DFT results

PBE gives EuCr2B6 (Immm) a volume of the unit cell (Z = 2) of 167.6 Å³. AM05 gives antifluorite K2O a unit cell volume of 261.4 Å³ and a number of formula units Z of 4. N12 gives Pd9AlSn2 (P4/mmm) a unit-cell volume of 185.0 Å³ and a number of atoms in the cell of 12. PBEsol gives tetragonal RhAgCu4 (P4/mmm, No. 123) a cell volume (6 atoms) of 75.88 Å³ and a volume per atom of 12.65 Å³. SevenNet-0 (machine-learned potential) predicts that ThCr2Si2-type LaCo2P2 has a conventional cell volume of 160.0 Å³ and a number of formula units Z of 2. r2SCAN+U gives Li2MnO2 (Ibca) a conventional cell volume of 824.8 Å³, a number of atoms in the cell of 80 and a volume per atom of 10.31 Å³. OFR2 predicts that triclinic BaBO3 (P1, No. 1) has a unit-cell volume of 153.1 Å³ and a number of formula units Z of 2. PBEsol predicts that cubic GeHf5N8 (F-43m, No. 216) has a unit cell volume of 705.9 Å³ and a number of formula units Z of 4. MACE-MPA-0 (machine-learned potential) gives tetragonal PbGeTi2O6 (P4/mmm, No. 123) a unit cell volume (10 atoms) of 121.9 Å³ and a volume per atom of 12.19 Å³. r2SCAN+rVV10 predicts that Na2SrTeI2 (Pmmn) has a conventional cell volume of 415.8 Å³ and a number of atoms in the cell of 12. PET-MAD-S 1.6+D3(BJ) (machine-learned potential) predicts that β-MgCl2 (P-3m1, No. 164) has a conventional cell volume of 65.88 Å³, a number of formula units Z of 1 and a volume per atom of 21.96 Å³. HSE06 gives Mg2SnO4 (Cmc21) a conventional cell volume of 298.3 Å³ and a number of formula units Z of 4.